Formula & Space group & System & Theory & Remark & Result \\
\hline
Sc4CoAl3 & P4/mmm & - & DFT (r2SCAN) & - & logarithmic volume derivative of the magnetic moment 1.11; bulk modulus (K) 84.1 GPa \\
Nb3PoI7 & P3m1 & - & r2SCAN+rVV10 & - & exfoliation energy (E$_{exf}$) 17.0 meV Å⁻²; exfoliation energy 79 meV atom⁻¹; electrostatic potential step across the monolayer 0.44 eV \\
Fd-3m Ge(110) on P-43m Cu3TaTe4(100) & - & - & r2SCAN+rVV10 with HSE06 band edges & - & valence band step from Cu$_{3}$TaTe$_{4}$ to Ge 0.693 eV; conduction band step from Cu$_{3}$TaTe$_{4}$ to Ge -0.269 eV \\
crystalline Os on amorphous ZrO2 with 4.5 O/nm² between them & - & - & r2SCAN with HSE06 band edges & a learned potential made the glass; doubtful & p-type Schottky barrier 2.916 eV \\
inverse trirutile V$_{2}$WO$_{6}$ & - & - & r2SCAN+rVV10 & - & computed direct band gap 0.21 eV \\
Sb2AsS2 & C2/m & Ru substituting for S (3-fold site), 1 in 12 & rev-vdW-DF2 & doubtful: it includes the strain energy of another functional's geometry & ΔE$_{sub}$ 2.95 eV \\
Zr$_{4}$GaC$_{2}$As & P-6m2 & - & DFT (r2SCAN) & - & resistivity × MFP, worst axis 56.5 ×10⁻¹⁶ Ω m² \\
KAlTe$_{2}$ & I4/mcm & - & DFT (r2SCAN) & - & κ$_{lat}$ along the a axis at room temperature from the phonon Boltzmann equation in r2SCAN 0.84 W/m·K; r2SCAN lattice thermal conductivity κ$_{L}$ in the b direction at room temperature from the phonon Boltzmann equation 0.84 W/m·K; phonon thermal conductivity along the c axis at room temperature from r2SCAN Boltzmann transport calculations 3.85 W/m·K; cutoff MFP giving half of the total lattice thermal conductivity at room temperature by the BTE with the r2SCAN meta-GGA 11.0 nm; Tr(κ$_{L}$)/3 of the isotopically pure material at room temperature (BTE, r2SCAN functional) 1.86 W/m·K; four-phonon scattering rate of heat-carrying phonons normalized to their total rate at room temperature (Boltzmann equation, r2SCAN functional) 23.1 % \\
Rb2Zn3PtF12 & R-3m & - & DFT (r2SCAN) & - & spin-orbit-corrected cohesive energy E$_{coh}$ 3.64 eV per atom \\
MgGa$_{2}$SiAs$_{4}$ & I-42m & - & DFT (r2SCAN) & - & static dielectric constant κ 12.5 \\
BeAl$_{2}$S$_{4}$ & I-42m & - & DFT (r2SCAN) & - & shortest Be–S distance 2.12 angstrom; shortest Al–S distance 2.27 angstrom \\
dilithium naphthalenedicarboxylate & P2$_{1}$/c & Cl$_\text{O}$ defect, at (0.08, 0.04, 0.69) on a 4e lattice site & r2SCAN+rVV10 with HSE06 band edges & further charges may be stable & number of unpaired spins in charge state +1 0.00; number of unpaired spins in charge state 0 1 \\